DFT results

- La2In2Si (Cmcm): r²SCAN resistivity times mean free path along worst axis 70.4 ×10⁻¹⁶ Ω m², spin polarisation of current 21 %
- SrZrPt2Ga2 (P-3m1): r²SCAN resistivity times mean free path along worst axis 21.1 ×10⁻¹⁶ Ω m²
- Ti5CuGa3 (P63/mcm): r²SCAN resistivity times mean free path along worst axis 40.8 ×10⁻¹⁶ Ω m²
- MgHf4Zr5 (P4/mmm): r²SCAN resistivity times mean free path along worst axis 28.2 ×10⁻¹⁶ Ω m²
- La5InSn2 (I4/mcm): r²SCAN resistivity times mean free path along worst axis 63.4 ×10⁻¹⁶ Ω m², spin polarisation of current 19 %
- Pr7Pt3 (P63mc): r²SCAN resistivity times mean free path along worst axis 36.9 ×10⁻¹⁶ Ω m²
- CoPd4Pt4 (I4/mmm): r²SCAN resistivity times mean free path along worst axis 8.01 ×10⁻¹⁶ Ω m², spin polarisation of current 19 %
- PdAu (P2/m): r²SCAN resistivity times mean free path along worst axis 15.6 ×10⁻¹⁶ Ω m²
- CaRuRhP2 (I-4m2): r²SCAN resistivity times mean free path along worst axis 19.3 ×10⁻¹⁶ Ω m²
- Sc6Sn2BiTe3 (C2/m): r2SCAN+rVV10 resistivity times mean free path along worst axis 37.2 ×10⁻¹⁶ Ω m²
- ordered CaIn4.5Ga0.5 (P4/mmm): r²SCAN resistivity times mean free path along worst axis 17.3 ×10⁻¹⁶ Ω m²
- Ce5Y3N8 (R-3m): r²SCAN resistivity times mean free path along worst axis 61.6 ×10⁻¹⁶ Ω m²
- FeRh4IrPt2 (P2/m): r²SCAN resistivity times mean free path along worst axis 22.0 ×10⁻¹⁶ Ω m²
- Sc2Rh3Al9 (C2/c): r²SCAN resistivity times mean free path along worst axis 36.5 ×10⁻¹⁶ Ω m²
- La2NiPd3Al2 (P3m1): r²SCAN resistivity times mean free path along worst axis 19.6 ×10⁻¹⁶ Ω m²
- Sr4CaY3Te8 (R-3m): r2SCAN+rVV10 resistivity times mean free path along worst axis 33.5 ×10⁻¹⁶ Ω m²
- Rh2Ir2Pt (P-3m1): r²SCAN resistivity times mean free path along worst axis 5.27 ×10⁻¹⁶ Ω m²
- Hf2Al3 (Fdd2): r²SCAN resistivity times mean free path along worst axis 25.7 ×10⁻¹⁶ Ω m²
- Nb2RhCu (P4/mmm): r²SCAN resistivity times mean free path along worst axis 7.72 ×10⁻¹⁶ Ω m²
- SrMg8Ir4 (I4/mmm): r²SCAN resistivity times mean free path along worst axis 19.0 ×10⁻¹⁶ Ω m²
- Zr2SeS2 (C2/m): r²SCAN resistivity times mean free path along worst axis 25.5 ×10⁻¹⁶ Ω m²
- Cu2AuAl (P4/mmm): r²SCAN resistivity times mean free path along worst axis 7.93 ×10⁻¹⁶ Ω m²
- CaCoGe3 (Cmmm): r²SCAN resistivity times mean free path along worst axis 25.1 ×10⁻¹⁶ Ω m²
- Y3PdAg2 (P4/mmm): r²SCAN resistivity times mean free path along worst axis 14.1 ×10⁻¹⁶ Ω m²
- Ti2Pd8P (Immm): r²SCAN resistivity times mean free path along worst axis 70.5 ×10⁻¹⁶ Ω m²
- W2CrRh9 (P4/mmm): r²SCAN resistivity times mean free path along worst axis 15.7 ×10⁻¹⁶ Ω m², spin polarisation of current -11 %
- Mg3Pd4In4 (Immm): r²SCAN resistivity times mean free path along worst axis 18.4 ×10⁻¹⁶ Ω m²
- Cr2GeN (Cmcm): r²SCAN resistivity times mean free path along worst axis 20.3 ×10⁻¹⁶ Ω m²
- RuZn2Ga (P21/m): r²SCAN resistivity times mean free path along worst axis 34.8 ×10⁻¹⁶ Ω m²
- Mg2Ir5Si3 (Cmc21): r²SCAN resistivity times mean free path along worst axis 36.3 ×10⁻¹⁶ Ω m²
- La6In5Sb (Immm): r²SCAN resistivity times mean free path along worst axis 24.0 ×10⁻¹⁶ Ω m²
- V2Se3 (P-1): r²SCAN resistivity times mean free path along worst axis 305 ×10⁻¹⁶ Ω m², spin polarisation of current 100 %